## Fm-3m HfO2(110) on P-4m2 InGaP2(100) [zincblende (110)]
r²SCAN+rVV10 results
interfacial work of separation: 0.85 J m-2
closest atomic contact across the interface: 1.80 Å
interfacial dipole: -0.64 eV

## P$\bar{6}$2m CaAgP (10$\bar{1}$0) grown on P2$_{1}$/c CaTiSiO$_{5}$ (100)
r²SCAN+rVV10 results
interfacial work of separation: 0.96 J m-2
closest atomic contact across the interface: 2.29 Å
interfacial dipole: -0.59 eV

## Re (0001)/C49-type TiSi$_{2}$ (111) stack
r²SCAN+rVV10 results
remark: this method failed its lab check
interfacial work of separation: 3.99 J m-2
W$_{ad}$ (capped at 2γ_metal): 3.99 J m-2
Young–Dupré contact angle: 76 °

## Pbcn W2C(010) on P-1 Ca2V2O7(100)
r²SCAN+rVV10 results
remark: this method failed a lab check: work of separation
interfacial work of separation: 2.76 J m-2

## P6/mmm YCu$_{5}$ (10$\bar{1}$0) grown on P6$_{3}$/mmc Mo$_{2}$GaC (0001)
r²SCAN+rVV10 results
interfacial work of separation: 3.79 J m-2
closest atomic contact across the interface: 2.36 Å
contact potential across the interface: -0.397 eV

## R-3m CdCl2(0001) on Immm CsS(010)
r²SCAN+rVV10 results
interfacial work of separation: 0.171 J m-2
closest atomic contact across the interface: 3.22 Å
interfacial dipole: 0.500 eV

## Fm$\bar{3}$m Rb$_{2}$Se (111) grown on Fm$\bar{3}$m ZrO$_{2}$ (111)
r²SCAN+rVV10 results
interfacial work of separation: 0.216 J m-2
closest atomic contact across the interface: 3.07 Å
interfacial dipole: -0.525 eV

## Pm$\bar{3}$m Cu$_{3}$Au (110) grown on Im$\bar{3}$m W (110)
r²SCAN+rVV10 results
interfacial work of separation: 4.09 J m-2
closest atomic contact across the interface: 2.50 Å
contact potential across the interface: -0.506 eV